Calculated properties

tetragonal WFeRhPt (space group I-4m2) by DFT (r2SCAN) => density of states at the Fermi level with spin-orbit coupling 0.42 per eV per atom, E_coh with spin-orbit coupling 5.88 eV per atom
rhombohedral Hf2BTe (space group R-3m) by DFT (r2SCAN) => density of states at the Fermi level with spin-orbit coupling 0.39 per eV per atom
monoclinic TlSr(CO3)2 (space group C2/c) by DFT (r2SCAN) => density of states at the Fermi level with spin-orbit coupling 0.11 per eV per atom
tetragonal DyPt2Ge2 (space group I4/mmm) by DFT (r2SCAN) => density of states at the Fermi level with spin-orbit coupling 0.48 per eV per atom
orthorhombic Pd3Ag3Au2 (space group Pmmm) by DFT (r2SCAN) => density of states at the Fermi level with spin-orbit coupling 0.32 per eV per atom
tetragonal Ti3Mn2Ir (space group P4/mmm) by DFT (r2SCAN) => density of states at the Fermi level with spin-orbit coupling 0.45 per eV per atom, E_coh with spin-orbit coupling 4.94 eV per atom
tetragonal Rh3Sn (space group I4/mmm) by DFT (r2SCAN) => density of states at the Fermi level with spin-orbit coupling 0.91 per eV per atom
orthorhombic Hf4Ni3Ir (space group Pmm2) by DFT (r2SCAN) => density of states at the Fermi level with spin-orbit coupling 0.62 per eV per atom, E_coh with spin-orbit coupling 6.16 eV per atom
LaAcAs2 (space group R-3m) by r2SCAN+rVV10 => density of states at the Fermi level with spin-orbit coupling 0.004 per eV per atom
orthorhombic Ba3Pd2Bi7 (space group Cmmm) by r2SCAN+rVV10 => density of states at the Fermi level with spin-orbit coupling 0.55 per eV per atom
hexagonal ZrNiAuAl (space group P6_3mc) by DFT (r2SCAN) => density of states at the Fermi level with spin-orbit coupling 0.49 per eV per atom
Ba2Zn4SnSi3 (space group P-4m2) by DFT (r2SCAN) => density of states at the Fermi level with spin-orbit coupling 0.15 per eV per atom
Zr3PdPt2In2Al (space group Amm2) by DFT (r2SCAN) => density of states at the Fermi level with spin-orbit coupling 0.26 per eV per atom
rhombohedral Ca3Ir7B2 (space group R-3m) by DFT (r2SCAN) => density of states at the Fermi level with spin-orbit coupling 0.61 per eV per atom, E_coh with spin-orbit coupling 5.81 eV per atom
1T-platinum ditelluride by r2SCAN+rVV10 => density of states at the Fermi level with spin-orbit coupling 0.42 per eV per atom
BaAu (space group Pnma) by DFT (r2SCAN) => density of states at the Fermi level with spin-orbit coupling 0.59 per eV per atom